formula, symmetry, system, method, remark, formation enthalpy [eV/atom]
Cs4ErY3Se8, R-3m, -, r²SCAN+rVV10, -, -2.04
BaHoCo4O7, Cmc21, -, r²SCAN+U, -, -2.06
ordered Fe3Si0.5Ge0.5, Pm-3, superlattice period 1 + 1, DFT (PBEsol), -, -0.22
Sr2MgAl3, Cm, -, hybrid DFT (HSE06), -, -0.22
Ti5Ge, P63/mmc, -, DFT (r2SCAN), -, -0.22
Hf3NiRhPdAl3, P-6, -, DFT (r2SCAN), -, -0.80
CdAl2GeSbAs3, Cm, -, r²SCAN+D3(BJ), doubtful: it includes the strain energy of another functional's geometry, -0.27
Fe2HfSe4, P-3m1, -, r²SCAN+rVV10, -, -0.86
Mn3Sn(PO4)4, Pm, -, r²SCAN+U, -, -2.31
KLaPt2O6, Pmn21, -, DFT (r2SCAN), -, -1.48
Pt4ZnAu3, Fmm2, -, SG4, -, -0.08
Zr3Fe2, P4/mmm, -, DFT (r2SCAN), -, -0.01
dibismuth trimolybdenum dodecaoxide, P21/c, -, DFT (r2SCAN), -, -1.91
BaZnS2, Pnma, -, r²SCAN+rVV10, -, -1.70
YNiMnZn, R3m, -, vdW-DF-C09, -, -0.07
Na4TbY3S8, R-3m, -, DFT (r2SCAN), -, -2.15